Calculated properties

compound, symmetry, functional, remark, conventional cell volume [Å³], number of atoms in the cell
rutile MnF2, P42/mnm, GGA-PBE, not the ground state, 82.53, 6